DFT results

[DFT-PBEsol] AuAg3 in Pmm2: unit-cell volume = 66.97 Å³, number of atoms in the cell = 4